Task: estimate the DFT-PBE result for Ni3CuN in Pm-3m, No. 221.
Answer: unit cell volume (Z = 1) 52.30 Å³

Q: What does HSEsol give for Ruddlesden–Popper Sr3Ti2O7 in I4/mmm?
A: The unit cell volume is 299.8 Å³ and the number of formula units Z is 2.

Task: estimate the TM result for ZrTaRu2 in Fm-3m, No. 225.
Answer: unit cell volume 261.3 Å³ and number of atoms in the cell 16

Q: What does PET-OMat-S (machine-learned potential) give for MgMnP in P4/nmm, No. 129?
A: The unit cell volume (Z = 2) is 86.89 Å³ and the volume per atom is 14.48 Å³.

Q: What does DFT-r2SCAN give for Nb3P in P42/n, No. 86?
A: The unit cell volume is 526.1 Å³, the number of formula units Z is 8 and the volume per atom is 16.44 Å³.

Q: What does DFT-r2SCAN give for Nb4AlC3 MAX phase?
A: The unit cell volume (16 atoms) is 207.4 Å³.

Q: What does vdW-DF-cx give for MgOF in C2/m, No. 12?
A: The unit cell volume is 122.8 Å³ and the number of formula units Z is 4.

Q: What does DFT (LDA) give for InAlO3 in R3c, No. 161?
A: The unit cell volume (hexagonal axes, 30 atoms) is 298.9 Å³ and the volume per atom is 9.963 Å³.

Q: What does MACE-MPA-0+D3(BJ) (machine-learned potential) give for ScHOSe in P21/m, No. 11?
A: The unit cell volume (Z = 2) is 111.8 Å³.

Q: What does DFT-r2SCAN give for Hf5Ga3 in I4/mcm?
A: The unit cell volume is 622.7 Å³ and the number of atoms in the cell is 32.

Task: estimate the DFT-r2SCAN result for Ti4N5 in C2/m.
Answer: unit cell volume 185.9 Å³, number of formula units Z 2 and volume per atom 10.33 Å³

Q: What does r2SCAN+rVV10 give for KNaTiBr6 in P312, No. 149?
A: The unit cell volume (Z = 1) is 291.7 Å³.

Task: estimate the SevenNet-l3i5 (machine-learned potential) result for Ba3Mg3Au6ZnCd2 in C2, No. 5.
Answer: unit cell volume 782.0 Å³, number of formula units Z 2 and volume per atom 26.07 Å³

Q: What does DFT-PBEsol give for InAlPAs in Cm?
A: The unit cell volume is 383.6 Å³, the number of atoms in the cell is 16 and the volume per atom is 23.97 Å³.

Task: estimate the DFT-PBEsol result for MgCl2 in P42/mnm, No. 136.
Answer: unit cell volume 129.2 Å³ and number of atoms in the cell 6

Q: What does PBEsol+D3(BJ) give for Cd3HgTe4 in P-43m?
A: The unit cell volume is 262.4 Å³ and the number of formula units Z is 1.

Task: estimate the DFT-PBE result for CsMn2Cl6 in Fd-3m, No. 227.
Answer: unit cell volume 2112 Å³, number of atoms in the cell 72 and volume per atom 29.33 Å³

Task: estimate the DFT-PBE result for HgBe3S4 in P3m1, No. 156.
Answer: unit cell volume 136.4 Å³, number of atoms in the cell 8 and volume per atom 17.05 Å³

Task: estimate the TM result for Zr2HgAl in P4/mmm, No. 123.
Answer: unit cell volume (4 atoms) 79.13 Å³

Q: What does rev-vdW-DF2 give for COS in R3m?
A: The unit cell volume (hexagonal axes, Z = 3) is 185.4 Å³.

Q: What does MACE-MPA-0+D3(BJ) (machine-learned potential) give for BaAl2ZrO6 in R32, No. 155?
A: The unit cell volume (hexagonal axes) is 330.0 Å³ and the number of atoms in the cell is 30.

Task: estimate the MACE-MPA-0 (machine-learned potential) result for ZnInGaTe4 in I-4, No. 82.
Answer: unit cell volume 465.4 Å³ and number of formula units Z 2

Task: estimate the DFT-r2SCAN result for NbPtAg3Pd in Pm, No. 6.
Answer: unit cell volume 98.75 Å³, number of atoms in the cell 6 and volume per atom 16.46 Å³

Task: estimate the r2SCAN+rVV10 result for CaHfAu2 in P4/mmm, No. 123.
Answer: unit cell volume (4 atoms) 85.10 Å³